Computed values

At the r²SCAN level, BaCuInSn2 (Imm2) shows a number of 5p electrons per indium atom in filled states of 2.2, a centroid of the occupied In 5p PDOS (E_F = 0) of -3.05 eV, a number of 5s electrons per tin atom in filled states of 1.5, a centroid of the occupied Sn 5s PDOS (E_F = 0) of -7.24 eV, a number of 5p electrons per tin atom in filled states of 3.0 and a centroid of the occupied Sn 5p PDOS (E_F = 0) of -2.76 eV.

At the r²SCAN level, CuIrNi2 (Cmmm) shows a nickel 3d density of states at the Fermi energy per eV per nickel atom of 1.00, an iridium 5d density of states at the Fermi energy per eV per iridium atom of 1.24 and a copper 3d density of states at the Fermi energy per eV per copper atom of 0.33.

According to r²SCAN, Cd2MgSTe3Zn (Cm) has a density ρ of 4.957 g cm⁻³, an average nearest-neighbor distance of 2.653 Å, a lattice constant a of 30.03 Å, a lattice parameter b of 4.405 Å, a c of 7.637 Å and a cell angle beta (conventional cell) of 104.7 °.

According to r²SCAN, CoSc4 (I4/m) (remark: metallic, and in good metals electrons carry most of the heat) has a Pugh's ductility index (B/G) of 2.00, a longitudinal speed of sound of 5.31 km/s, a speed of sound (transverse waves) of 2.91 km/s, an average elastic wave velocity v_m of 3.25 km/s, a Debye characteristic temperature of 349 K and a minimum lattice contribution to the thermal conductivity of 0.81 W/m-K.